Calculated properties

r2SCAN predicts that AlVO4 (aluminium vanadate) (Cmcm) has a root-mean-square displacement of Al along one axis at 298 K of 0.065 Å, a root-mean-square displacement of V along one axis at 298 K of 0.058 Å and a root-mean-square displacement of O along one axis at 298 K of 0.075 Å. r2SCAN gives EuCu2Ge2 (I4/mmm) a root-mean-square displacement of Eu along one axis at 298 K of 0.081 Å, a root-mean-square displacement of Cu along one axis at 298 K of 0.103 Å and a root-mean-square displacement of Ge along one axis at 298 K of 0.088 Å. r²SCAN+rVV10 gives RbBaPS4 (Pnma) a root-mean-square displacement of Rb along one axis at 298 K of 0.193 Å, a root-mean-square displacement of Ba along one axis at 298 K of 0.120 Å, a root-mean-square displacement of P along one axis at 298 K of 0.115 Å and a root-mean-square displacement of S along one axis at 298 K of 0.141 Å. r²SCAN+rVV10 gives BiAlS3 (P21/c) a root-mean-square displacement of Bi along one axis at 298 K of 0.116 Å, a root-mean-square displacement of Al along one axis at 298 K of 0.108 Å and a root-mean-square displacement of S along one axis at 298 K of 0.112 Å.